Calculated properties

Compound & Symmetry & Theory & Result \\
\hline
orthorhombic Y$_{5}$ZrAl$_{3}$Si$_{6}$ & Cmmm & DFT (r2SCAN) & mean energy of a set of vacancies 1.19 eV \\
Be3V2O8 & C2 & hybrid DFT (HSE06) & calculated least direct gap 4.54 eV \\
orthorhombic MnRuAs$_{2}$ & Pmn2$_{1}$ & DFT (r2SCAN) & mean Bader basin volume (Mn) 10.7 Å³; mean Bader basin volume (Ru) 16.0 Å³; mean Bader basin volume (As) 18.1 Å³ \\
monoclinic ScSbS$_{3}$ & P2$_{1}$/m & r²SCAN+rVV10 & rms displacement along one axis at 0 K (Sc) 0.048 Å; rms displacement along one axis at 0 K (Sb) 0.040 Å; rms displacement along one axis at 0 K (S) 0.053 Å \\
monoclinic Cs$_{5}$BaBr$_{6}$ & C2/m & r²SCAN+rVV10 & mean Bader charge (Cs) 0.77 e; mean Bader charge (Ba) 1.47 e; mean Bader charge (Br) -0.88 e \\
cubic GaSb(100)/tetragonal InGaAs$_{2}$(001) [zincblende (100)] interface, fit 4 & - & r²SCAN+rVV10 & shortest distance across 2.46 Å \\
beta-HfNBr & R-3m & r²SCAN0+SOC & calculated band gap 3.69 eV \\
cubic ordered K$_{0.875}$Li$_{0.125}$Si & Pa$\bar{3}$ & DFT (r2SCAN) & field gradient Vzz (Li) -0.195 ×10²¹ V/m²; field gradient's asymmetry (Li) 0.00; quadrupole coupling size (Li) 0.188 MHz; highest NQR line (Li) 0.094 MHz \\